When RbBe2F5 (C2) is calculated with DFT (r2SCAN), the highest phonon frequency ω_max is 1050 1/cm, the frequency of the highest longitudinal optical (LO) mode at the Γ point is 1050 1/cm, the average phonon frequency ⟨ω⟩ is 385 1/cm, the Debye temperature Θ_D based on the mean phonon frequency ⟨ω⟩ is 738 K, the width of the largest phonon bandgap is 69 1/cm and the energy of zero-point lattice vibrations is 71.5 meV per atom. We ran r²SCAN+U on AlCrW₂O₈ (No. 13) and found that its highest phonon frequency ω_max is 842 1/cm, its frequency of the highest longitudinal optical (LO) mode at the Γ point is 842 1/cm, its average phonon frequency ⟨ω⟩ is 417 1/cm, its Debye temperature Θ_D based on the mean phonon frequency ⟨ω⟩ is 800 K, its width of the largest phonon bandgap is 0 1/cm and its energy of zero-point lattice vibrations is 77.6 meV per atom. We ran DFT (r2SCAN) on CaPtIn (Pnma) and found that its highest phonon frequency ω_max is 203 1/cm, its average phonon frequency ⟨ω⟩ is 121 1/cm, its Debye temperature Θ_D based on the mean phonon frequency ⟨ω⟩ is 232 K, its width of the largest phonon bandgap is 0 1/cm, its energy of zero-point lattice vibrations is 22.5 meV per atom and its specific heat at constant volume at 298 K is 0.207 kJ/(kg K). We ran DFT (r2SCAN) on Bi₂CrS₄ (No. 12) (remark: has imaginary modes; may be too low, without LO-TO splitting) and found that its highest phonon frequency ω_max is 323 1/cm. We ran r²SCAN+rVV10 on RbTmS₂ (No. 166) and found that its highest phonon frequency ω_max is 302 1/cm, its frequency of the highest longitudinal optical (LO) mode at the Γ point is 302 1/cm, its average phonon frequency ⟨ω⟩ is 163 1/cm, its Debye temperature Θ_D based on the mean phonon frequency ⟨ω⟩ is 312 K, its width of the largest phonon bandgap is 37 1/cm and its energy of zero-point lattice vibrations is 30.3 meV per atom. When K₂AgAs (No. 63) is calculated with r²SCAN+rVV10, the highest phonon frequency ω_max is 241 1/cm, the frequency of the highest longitudinal optical (LO) mode at the Γ point is 241 1/cm, the average phonon frequency ⟨ω⟩ is 109 1/cm, the Debye temperature Θ_D based on the mean phonon frequency ⟨ω⟩ is 210 K, the width of the largest phonon bandgap is 0 1/cm and the energy of zero-point lattice vibrations is 20.3 meV per atom.